Simulation summary

cubic Al₂Ga₂PAs₃ (F4̄3m) / GFN1-xTB (tight binding) / Vickers hardness (empirical model) 4.772 GPa / longitudinal acoustic velocity (polycrystalline average) 5.047 km s⁻¹ / polycrystalline shear wave velocity 2.762 km s⁻¹ / elastic Debye temperature θD 324.8 K